Simulation summary

Within r2SCAN+U, tetragonal SrSmCoO4 (I4mm) is found to have a unit cell volume (14 atoms) of 170.2 Å³ and a volume per atom of 12.16 Å³.
trigonal Ga2NSb (P3m1) was studied in r2SCAN meta-GGA, where its conventional cell volume equals 151.4 Å³ and its number of atoms in the cell equals 8.
Within r2SCAN meta-GGA, Sr2NiZn3Ga4 (P-4m2) is found to have a volume of the conventional unit cell (10 atoms) of 195.5 Å³.
Within SOGGA, orthorhombic SnGe4Se5 (Immm) is found to have a unit cell volume of 441.1 Å³ and a number of atoms in the cell of 20.
Within HISS, rhombohedral ZnHg4Te5 (R3m) is found to have a volume of the unit cell (hexagonal axes) of 999.8 Å³ and a number of atoms in the cell of 30.
hexagonal InGaO3 (P63/mmc) was studied in DFT-LDA, where its volume of the conventional unit cell equals 112.0 Å³ and its number of formula units Z equals 2.
Within MACE-MPA-0 (machine-learned potential), monoclinic Cs2HgSnS4 (C2) is found to have a cell volume of 541.5 Å³, a number of atoms in the cell of 16 and a volume per atom of 33.85 Å³.
Within HSE06 hybrid DFT, orthorhombic BaPb2 (Pnma) is found to have a conventional cell volume (24 atoms) of 929.1 Å³.
Within r2SCAN meta-GGA, NbWMo (C2/m) is found to have a volume of the unit cell of 196.9 Å³ and a number of atoms in the cell of 12.
monoclinic Fe2Cl3F (C2/m) was studied in r2SCAN+U+rVV10, where its cell volume V (24 atoms) equals 513.6 Å³ and its volume per atom equals 21.40 Å³.
Within PET-OMat-S (machine-learned potential), Ag2CdSnSTe3 (Cm) is found to have a cell volume of 514.7 Å³, a number of atoms in the cell of 16 and a volume per atom of 32.17 Å³.
Ag6TeS2 (C2/c) was studied in r2SCAN meta-GGA, where its cell volume V equals 787.0 Å³ and its number of atoms in the cell equals 36.
Within r2SCAN meta-GGA, trigonal Zn2EuSb2 (P-3m1) is found to have a volume of the conventional unit cell of 131.8 Å³ and a number of atoms in the cell of 5.
Nb5Cu (P4/mmm) was studied in GGA-PBEsol, where its unit cell volume (Z = 1) equals 99.30 Å³.
Within CHGNet 0.3.0 (machine-learned potential), C15 CaPt2 (Fd-3m) is found to have a conventional cell volume (Z = 8) of 461.2 Å³.
rhombohedral InBNP (R3m) was studied in r2SCAN meta-GGA, where its unit cell volume (hexagonal axes) equals 167.0 Å³ and its number of formula units Z equals 3.
Within GGA-PBEsol, tetragonal CaNiC (P42/mmc) is found to have a unit-cell volume (Z = 2) of 92.31 Å³.
BaCu2S2 (I4/mmm) was studied in r2SCAN meta-GGA, where its cell volume V (10 atoms) equals 190.8 Å³ and its volume per atom equals 19.08 Å³.
trigonal InGa3B2Sb6 (P3m1) was studied in optB88-vdW, where its unit-cell volume (12 atoms) equals 329.6 Å³.
elemental silver (Ag) was studied in EAM (force field), where its cell volume (4 atoms) equals 68.42 Å³.
tetragonal MoAl (P4/nmm) was studied in GGA-PBEsol, where its unit cell volume (Z = 2) equals 60.27 Å³.
CaHfO3 (R3c) was studied in GGA-PBEsol, where its unit cell volume (hexagonal axes, 30 atoms) equals 386.2 Å³.
Within DFT-LDA, tetragonal USbTe (P4/nmm) is found to have a volume of the unit cell (6 atoms) of 155.2 Å³ and a volume per atom of 25.86 Å³.
Within r2SCAN meta-GGA, Sr3Sc2O6 (I4/mmm) is found to have a volume of the unit cell (22 atoms) of 330.2 Å³.